Simulation summary

At the DFT-HSE06 level, the complex formed by a silicon atom occupying a hafnium lattice site and a calcium atom occupying a hafnium lattice site in monoclinic hafnium dioxide [P2₁/c] shows a metastable (−2/−1) charge transition level above the VBM of 1.34 eV and a metastable (−2/−1) charge transition level below the CBM of 4.34 eV. According to DFT-HSE06, the complex formed by a magnesium atom occupying a hafnium lattice site and a gallium atom occupying a hafnium lattice site in ordered Hf₀.₅Zr₀.₅O₂ [Pc] (compositionally ordered alloy) has a metastable (−3/−2) charge transition level above the VBM of 1.14 eV and a metastable (−3/−2) charge transition level below the CBM of 4.44 eV. According to DFT-HSE06, Cl on O's site next to N on O's site in monoclinic ZrO2 [P21/c] (remark: Cl_O–N_O(+5) may not be converged) has a metastable (+4/+5) charge transition level above the VBM of 1.43 eV and a metastable (+4/+5) charge transition level below the CBM of 3.77 eV. According to PBE0, the complex formed by a nitrogen atom occupying an oxygen lattice site and a fluorine atom occupying an oxygen lattice site in tetragonal germanium oxide (remark: F_O–N_O(+4) may not be converged) has a metastable (+4/+5) charge transition level above the VBM of 0.41 eV.